Computed values

| formula | symmetry | case | method | remark | result |
|---|---|---|---|---|---|
| tetragonal EuRuB | P4/nmm, no. 129 | - | r²SCAN+rVV10 | - | Bader partial charge averaged over Eu sites 0.85 e; Bader partial charge averaged over Ru sites -0.44 e; Bader partial charge averaged over B sites -0.40 e |
| triclinic SrLaTa₂O₃N₃ | P1, no. 1 | - | r²SCAN | signs depend on the cell's orientation | piezoelectric matrix element d21 (strain-charge form) 7.7 pC/N; piezoelectric matrix element d22 (strain-charge form) 10.6 pC/N; piezoelectric matrix element d23 (strain-charge form) -16.2 pC/N; piezoelectric matrix element d24 (strain-charge form) 14.1 pC/N; piezoelectric matrix element d25 (strain-charge form) 2.6 pC/N; piezoelectric matrix element d26 (strain-charge form) 21.2 pC/N |
| zinc orthosilicate phase II | - | chlorine-for-oxygen substitution | r²SCAN with HSE06 band edges | - | (1+/0) defect level above the top of the valence band 4.67 eV; (1+/0) defect level below the bottom of the conduction band 0.06 eV |
| Pd14PtBi | Amm2 | - | r²SCAN | - | EFG V_zz (Bi) 7.02 ×10²¹ V/m²; magnitude of the Bi quadrupole coupling constant 71.6 MHz; highest-frequency Bi NQR line 11.9 MHz |